BaMn2Ge2(0 0 1) slab (space group I4/mmm, #139); r2SCAN; WF: 1.60 eV
amorphous La–Si–O (18.2 at.% La, 18.2 at.% Si and 63.6 at.% O), Cl interstitial defect, mean of the individual site values; HSE06 (remark: this method failed its lab check; a learned potential made the glass); effective Hubbard correlation energy U of the defect in the 0 charge state: -0.74 eV
CaSn2Ge (space group P4/mmm); r2SCAN; R(450 nm): 81 %; R(550 nm): 82 %; R(633 nm): 81 %; R(650 nm): 82 %
Sr2ZnIrO6 (space group P-1, #2); r2SCAN; volume per atom: 12.3 Å³/atom
Pb2Fe2OS2F2 (space group I4/mmm), on the lattice of Ba2Fe2OS2F2; PET-OMat-S (machine-learned potential); lowest optical phonon frequency at Γ (imaginary shown as negative): -47.19 1/cm
CuMn2O5 (space group C2/c); r²SCAN+U; on-site magnetic moment m_Cu: -0.65 μB; on-site magnetic moment m_Mn: 2.57 μB
SrCu2BS4 (space group I-42m, #121); r2SCAN; absorption cross section per unit volume of a small sphere in water from 400 to 700 nm: 3.8 μm²/μm³; absorption cross section per unit volume of a small sphere in water from 700 to 1350 nm: 15 μm²/μm³
Hg3GaBr (space group C2); r²SCAN+rVV10; plasma frequency: 3.46 eV; Fermi velocity vF (rms): 7.61 ×10⁵ m/s; electrical resistivity times electron MFP: 33.7 ×10⁻¹⁶ Ω m²; min. plasma freq.: 2.09 eV; maximum Drude plasma frequency: 5.21 eV; best-axis ρλ: 16.4 ×10⁻¹⁶ Ω m²
Ag2Zn3F8 (space group C2/m), Li on Zn's site, site 2a at 0 0 0; r²SCAN with HSE06 band edges (remark: further charges may be stable; Its formation energy is below zero at every Fermi level, so either the crystal takes up this defect in bulk, or a competing phase that would limit it isn't listed); unpaired-electron count n_unp at a net charge of 0: 1; unpaired-electron count n_unp at a net charge of -1: 0.00
NbPd6Te (space group P4/mmm, #123); r2SCAN; 4d-projected local density of states at the Fermi level per eV per niobium atom: 0.65; 4d-projected local density of states at the Fermi level per eV per palladium atom: 0.28; 5s-projected local density of states at the Fermi level per eV per tellurium atom: 0.058; 5p-projected local density of states at the Fermi level per eV per tellurium atom: 0.75
Mg2In3Ga (space group Pmm2); r2SCAN; ρ × λ (worst axis): 10.6 ×10⁻¹⁶ Ω m²
Zr3RhIr2Al3 (space group P-62m, #189); r2SCAN (remark: metallic, and in good metals electrons carry most of the heat); Pugh's ratio B/G: 2.76; longitudinal elastic wave velocity (vl): 5.31 km/s; transverse sound velocity: 2.63 km/s; mean sound velocity vm: 2.95 km/s; Debye temperature θD: 340 K; minimum lattice thermal conductivity: 0.88 W/m-K